Computed values

## cubic LiPt2Be (No. 225)
r2SCAN with the RPA's correction results
mean energy of a vacancy set including the random-phase approximation correction: 1.64 eV